Simulation summary

1. triclinic ZrTi2O6 (#1): r²SCAN distance to the convex hull 32 meV per atom, cohesion energy 7.00 eV per atom, theoretical density 4.79 g cm⁻³; vs experiment: ZrTi2O6 (srilankite, Pbcn): density 4.77 g/cm³
2. rhombohedral FrYTe2 (#166): r2SCAN+rVV10 number of electrons in occupied 4d states per Y atom 1.8, number of electrons in occupied 5s states per Te atom 1.8, occupied Te 5s band centre relative to the VBM -10.16 eV, number of electrons in occupied 5p states per Te atom 4.9, occupied Te 5p band centre relative to the VBM -1.61 eV
3. rhombohedral O (#166), under 1.5 GPa: SCAN+rVV10 maximum local spin moment 0.833 Bohr magnetons, optical transition energy (median) 15.02 eV
4. tetragonal Cu3Ga3SiSe8 (#81): PBEsol calculated direct gap E_g,dir 0.783 eV
5. orthorhombic Ir2InB2 (#70): r²SCAN unscreened Drude ħω_p 3.58 eV, minimum Drude plasma frequency over polarization directions 3.17 eV, lowest-energy plasmon 19.41 eV, solar absorptance α_s (opaque) 57 %, VLT (10 nm film) 34 %, energy width ΔE of the hyperbolic window 0.00 eV
6. monoclinic Co3Rh2 (#12): r²SCAN energy width ΔE of the hyperbolic window 0.00 eV, avg. Im ε_inter for λ from 800 to 2500 nm 49
7. tetragonal CaSc4Al5 (#123): r²SCAN imaginary part of the interband dielectric function at 3 eV 13, imaginary part of the interband dielectric function at 5 eV 5.2
8. Ni3P (I-4), (101) surface, no spin: r²SCAN surface energy per unit area 1.9 J m⁻²